## ordered CuI0.75Cl0.25 (space group P-42m, #111), S replacing I (S_I) (site 1 of 2), -1% biaxial strain in the (001) plane (indexed on the ordered cell), 16.7% S doping
revTPSS results
theoretical largest spacing between adjacent energy levels near the Fermi level: 1.097 eV
theoretical HOMO-LUMO gap: 0.000 eV

## SnCs2Cl6 (space group P-3m1, #164)
HISS results
theoretical largest spacing between adjacent energy levels near the Fermi level: 4.807 eV
theoretical HOMO-LUMO gap: 4.807 eV
measured: SnCs2Cl6 (vacancy-ordered double perovskite, Fm-3m): band gap = 3.9 eV